Computed values

Formula  Symmetry  Theory  Result
Mg2Ni3Si  P63/mmc  r2SCAN meta-GGA  nickel 3d density of states at the Fermi energy per eV per nickel atom 0.48; silicon 3p density of states at the Fermi energy per eV per silicon atom 0.43
Zr4Nb2Al3C3  C2/c  r2SCAN meta-GGA  zirconium 4d density of states at the Fermi energy per eV per zirconium atom 0.51; niobium 4d density of states at the Fermi energy per eV per niobium atom 0.63; aluminum 3p density of states at the Fermi energy per eV per aluminum atom 0.14; carbon 2p density of states at the Fermi energy per eV per carbon atom 0.043
NiNTe  P21/c  r2SCAN+rVV10  nickel 3d density of states at the Fermi energy per eV per nickel atom 0.73; nitrogen 2p density of states at the Fermi energy per eV per nitrogen atom 0.016; tellurium 5s density of states at the Fermi energy per eV per tellurium atom 0.004; tellurium 5p density of states at the Fermi energy per eV per tellurium atom 0.55
LaRh2Ga2  I4/mmm  r2SCAN meta-GGA  lanthanum 5d density of states at the Fermi energy per eV per lanthanum atom 0.71; lanthanum 4f density of states at the Fermi energy per eV per lanthanum atom 0.072; rhodium 4d density of states at the Fermi energy per eV per rhodium atom 0.24; gallium 4s density of states at the Fermi energy per eV per gallium atom 0.047; gallium 4p density of states at the Fermi energy per eV per gallium atom 0.32